DFT results

Within r²SCAN, Sc5TiAu6 in #71 is found to have a spontaneous magnetization of 0.12 T and a degree of spin polarisation at the Fermi energy of 17 %.